DFT results

vdW-DF3-opt2 gives ThTe2I2 (P-1) a unit cell volume (Z = 2) of 395.6 Å³ and a volume per atom of 39.56 Å³.
PET-OMAD-S (machine-learned potential) gives Mg2SiO4 (P-3m1) a unit cell volume of 146.8 Å³, a number of atoms in the cell of 14 and a volume per atom of 10.49 Å³.
DFT-r2SCAN predicts that tetragonal TcBa₂S₄ (I4/mmm) has a unit cell volume (Z = 2) of 343.3 Å³ and a volume per atom of 24.52 Å³.
DFT-r2SCAN gives rhombohedral PbRhSrBa (R3m) a unit cell volume (hexagonal axes) of 491.1 Å³, a number of formula units Z of 3 and a volume per atom of 40.93 Å³.
DFT-r2SCAN predicts that Co3Si (Cmcm) has a unit cell volume of 167.8 Å³ and a number of atoms in the cell of 16.
DFT-HSE06 gives Cd3SnS3Se (R3m) a unit cell volume (hexagonal axes, Z = 3) of 527.8 Å³ and a volume per atom of 21.99 Å³.
r2SCAN+rVV10 predicts that tetragonal Cu₂AgTeSe₄ (I4̄2m) has a unit cell volume of 389.0 Å³ and a number of formula units Z of 2.
DFT-r2SCAN predicts that orthorhombic Hf₂PbSrO₆ (Pmn2₁) has a unit cell volume (Z = 2) of 276.2 Å³.
DFT-r2SCAN gives Ca2NbN3 (Cmce) a unit cell volume (Z = 8) of 745.0 Å³.
r2SCAN+D3(BJ) predicts that orthorhombic BiPd₄Hf₄Sb₃ (Fmm2) has a unit cell volume (Z = 4) of 1074 Å³ and a volume per atom of 22.38 Å³.
DFT-r2SCAN predicts that monoclinic MoEuH₅ (P2₁/m) has a unit cell volume of 273.8 Å³ and a number of formula units Z of 4.
DFT-PBEsol gives triclinic Pb₂BeMgP₂As₂ (P1) a unit cell volume of 195.5 Å³ and a number of formula units Z of 1.
DFT-r2SCAN gives orthorhombic PtYbH₄ (Cmcm) a unit cell volume (Z = 4) of 229.7 Å³.
r2SCAN+rVV10 predicts that monoclinic U₂Tl₃LiSe₆ (C2/m) has a unit cell volume of 680.9 Å³, a number of formula units Z of 2 and a volume per atom of 28.37 Å³.
DFT-PBE predicts that orthorhombic Ni₄Nb₃B₇ (Cmcm) has a unit cell volume of 529.8 Å³ and a number of formula units Z of 4.
MACE-MPA-0 (machine-learned potential) predicts that ferroelectric NbLiO₃ has a unit cell volume (hexagonal axes, Z = 6) of 335.4 Å³ and a volume per atom of 11.18 Å³.